Calculated properties

With r2SCAN meta-GGA, we obtain for BaMnNiAs2 [I-4m2] an energy above the hull (EAH) of 52 meV/atom, an E_coh of 3.95 eV/atom, an electronic density of states at the Fermi level N(EF) of 0.42 per eV per atom, a γ_bare of 4.95 mJ/(mol K²) and a calculated density of 6.21 g/cm³.